First-principles data

Within DFT (r2SCAN), GeO (space group P2₁2₁2₁, orthorhombic) is found to have a single-crystal elastic constant C11 of 55.4 GPa, a single-crystal elastic constant C12 of 7.7 GPa, a single-crystal elastic constant C13 of 13.2 GPa, a single-crystal elastic constant C22 of 42.4 GPa, a single-crystal elastic constant C23 of 31.8 GPa and a single-crystal elastic constant C33 of 89.2 GPa.

C₁₃H₁₈BrNO₂ (space group P1̄, triclinic) was studied in r2SCAN+rVV10, where its single-crystal elastic constant C11 equals 21.8 GPa, its single-crystal elastic constant C12 equals 8.2 GPa, its single-crystal elastic constant C13 equals 11.1 GPa, its single-crystal elastic constant C22 equals 17.9 GPa, its single-crystal elastic constant C23 equals 5.8 GPa and its single-crystal elastic constant C33 equals 35.9 GPa.

Within DFT (r2SCAN), BaCaPd₂Al₄ (space group Amm2, orthorhombic) is found to have a single-crystal elastic constant C11 of 114 GPa, a single-crystal elastic constant C12 of 50.5 GPa, a single-crystal elastic constant C13 of 32.4 GPa, a single-crystal elastic constant C22 of 132 GPa, a single-crystal elastic constant C23 of 26.9 GPa and a single-crystal elastic constant C33 of 62.7 GPa.

Within DFT (r2SCAN), La₂Ni₂SbP (space group P6̄m2, hexagonal) is found to have a single-crystal elastic constant C11 of 162 GPa, a single-crystal elastic constant C12 of 90.7 GPa, a single-crystal elastic constant C13 of 64.2 GPa, a single-crystal elastic constant C33 of 128 GPa and a single-crystal elastic constant C44 of 45.4 GPa.

LaAuOTe (space group Cmme, orthorhombic) was studied in DFT (r2SCAN), where its single-crystal elastic constant C11 equals 123 GPa, its single-crystal elastic constant C12 equals 41.9 GPa, its single-crystal elastic constant C13 equals 61.0 GPa, its single-crystal elastic constant C22 equals 131 GPa, its single-crystal elastic constant C23 equals 43.5 GPa and its single-crystal elastic constant C33 equals 97.8 GPa.

Within DFT (r2SCAN), Ba₂TaMoN₅ (space group Cmc2₁, orthorhombic) is found to have a single-crystal elastic constant C44 of 44.1 GPa, a single-crystal elastic constant C55 of 35.8 GPa and a single-crystal elastic constant C66 of 48.5 GPa.

Within DFT (r2SCAN), CsLiSO₃·2H₂O (space group Cm, monoclinic) is found to have a single-crystal elastic constant C44 of 7.2 GPa, a single-crystal elastic constant C55 of 8.2 GPa, a single-crystal elastic constant C66 of 5.8 GPa, a single-crystal elastic constant C15 of 0.6 GPa, a single-crystal elastic constant C25 of -1.5 GPa and a single-crystal elastic constant C35 of -0.3 GPa.

RbNdTe₄ (space group P4/nbm, tetragonal) was studied in r2SCAN+rVV10, where its single-crystal elastic constant C11 equals 61.2 GPa, its single-crystal elastic constant C12 equals 34.4 GPa, its single-crystal elastic constant C13 equals 13.5 GPa, its single-crystal elastic constant C33 equals 37.9 GPa, its single-crystal elastic constant C44 equals 13.9 GPa and its single-crystal elastic constant C66 equals 38.8 GPa.